DFT results

r2SCAN0 run on CaF2-type cobalt disilicide finished: cell parameter a = 5.268 Å [lab value: a = 5.356 Å (CaF2 structure, 298 K)]
r2SCAN run on La₄Ir₂Sn₃Ge₂ (C2/m) finished: principal EFG component Vzz at the Ge site = -8.26 ×10²¹ V/m², Ge quadrupolar asymmetry parameter ηQ = 0.56, magnitude of CQ(Ge) = 39.2 MHz, highest ν_NQR(Ge) = 6.36 MHz
r2SCAN run on SrFeNb₂N₄ (Cmcm) finished: closest Fe–N contact distance = 1.89 Å, closest Nb–N contact distance = 2.01 Å, closest Sr–N contact distance = 2.49 Å
r2SCAN run on Pt₂AgAu (R-3m) finished: average partial charge on platinum by Bader partitioning = -0.15 e, average partial charge on silver by Bader partitioning = 0.23 e, average partial charge on gold by Bader partitioning = 0.06 e
HSE06 run on Sr2GeO4 (Pna21), interstitial H finished: (−1/+1) transition level above the valence band = 3.97 eV, (−1/+1) transition level below the conduction band = 1.50 eV
HSE06 with spin–orbit coupling run on kravtsovite (PdAg₂S), p-type transport finished: max. power factor/τ (T = 300 K) = 0.40 ×10¹⁰ W/(m K² s), max. power factor/τ (T = 600 K) = 1.4 ×10¹⁰ W/(m K² s), max. power factor/τ (T = 900 K) = 2.9 ×10¹⁰ W/(m K² s)
r2SCAN+rVV10 run on film of orthorhombic Fe₃Al₂Si₄ (010) on hexagonal WC (10-11), lattice match 3 finished: interface separation energy = 4.35 J/m^2, minimum atom–atom distance between film and substrate = 2.00 Å, interfacial contact potential = -0.235 eV
PET-OMat-S (machine-learned potential) run on InAu₂AsS₄ (P1), at 4 GPa finished: volume per atom = 22 A^3/atom
r2SCAN run on Co₂NiIn₃ (C2/m) finished: DOS near EF (about ±0.2 eV) = 0.611 states/eV per atom, isotropic shear modulus μ (Hill approximation) = 41.08 GPa, isotropic Young's modulus in the Voigt–Reuss–Hill (VRH) scheme = 111.1 GPa, Poisson's ratio νH in the Hill approximation = 0.353, longitudinal wave velocity of the polycrystalline aggregate = 4.394 km s⁻¹, polycrystalline transverse sound velocity = 2.096 km s⁻¹
r2SCAN run on TaW7 (P4/mmm) finished: linear thermal expansion coefficient αa at 300 K = 4.2 ppm/K, thermal expansion coefficient along the b axis at 300 K = 4.2 ppm/K, linear thermal expansion coefficient along the c axis at 300 K = 4.3 ppm/K
HSE06 run on β-silicon nitride (P6₃/m), defect pair of Al at the Si position and C at the N position (remark: shallow levels aren't counted) finished: maximum stable charge = 1 e, min. stable charge state = -2 e
r2SCAN run on LaY(AsO₄)₂ (I-4), (112) facet, O-terminated, with 2 O beneath and, on the other side, O-terminated, with O beneath finished: average surface energy = 1.07 J/m^2, energy of occupied surface states above the valence band maximum = 0.84 eV, average tensile surface stress (τ11 + τ22)/2 = 2.2 N/m
r2SCAN run on Hf₃Ni₂Ru (P4/mmm) finished: interband contribution to ε2 at 0.5 eV = 70, interband contribution to ε2 at 0.75 eV = 47, interband contribution to ε2 at 1 eV = 24, interband contribution to ε2 at 1.25 eV = 21, interband contribution to ε2 at 1.5 eV = 19, interband contribution to ε2 at 2 eV = 14
r2SCAN run on Pr₂NpO₆ (Pnnm) finished: hole eff. mass (a direction) = 32 mₑ
r2SCAN run on Ta₃Zn₂Al₁₀ (C2/m) finished: volume per atom = 16 A^3/atom
r2SCAN run on AgCd₂GaS₄ (I-42m) finished: vibrational free energy at 50 K = 33 meV/atom, vibrational free energy at 100 K = 28 meV/atom, vibrational free energy at 200 K = 6 meV/atom, vibrational free energy at 298 K = -26 meV/atom, vibrational free energy at 600 K = -166 meV/atom, vibrational free energy at 1000 K = -410 meV/atom
r2SCAN run on In₃SbS₂ (Immm), (011) facet (remark: on (011), O next to In, H to S) finished: kinetic barrier to dissociative adsorption of H₂O gas with the r2SCAN meta-GGA = 0.45 eV, r²SCAN co-adsorption energy of adjacent H₂O fragments = 0.21 eV
r2SCAN+rVV10 run on NiZrSnS₃ (Cmcm) finished: elastic constant C11 = 143 GPa, elastic constant C12 = 24.1 GPa, elastic constant C13 = 11.3 GPa, elastic constant C22 = 37.5 GPa, elastic constant C23 = 10.9 GPa, elastic constant C33 = 169 GPa
r2SCAN run on V₂RuN (P6₃/mmc) finished: bulk modulus K = 289 GPa
PBEsol run on MgZn₂S₃ (I-4m2) finished: static dielectric constant ε0 = 8
r2SCAN with spin–orbit coupling run on C10H10N12O2Zn (P21/c) finished: hole-band spin splitting = 0.00 meV, linear spin-splitting coefficient for holes = 0.00 eV Å, spin splitting of the conduction band = 0.00 meV, CB spin-splitting coefficient α = 0.00 eV Å
r2SCAN with spin–orbit coupling run on Ag2ZnGeS4 (Pmn21), electrons finished: thermoelectric power (TEP) at 600 K with doping of 1e+18 per cubic centimetre = -378 uV/K, thermoelectric power (TEP) at 600 K with doping of 1e+19 per cubic centimetre = -192 uV/K, thermoelectric power (TEP) at 600 K with doping of 1e+20 per cubic centimetre = -65 uV/K
r2SCAN+rVV10 run on Na₃PaPu₃Se₈ (R-3m) finished: magnetisation μ0M = 0.44 T
r2SCAN run on PtGe2 on Si(001) finished: interfacial energy = 0.454 J/m^2